DFT (r2SCAN) run on YAgCr2O8 (I-4) (remark: signs depend on the cell's orientation) finished: second-harmonic generation coefficient d31 = -20.9 pm/V, second-harmonic generation coefficient d14 = 1.46 pm/V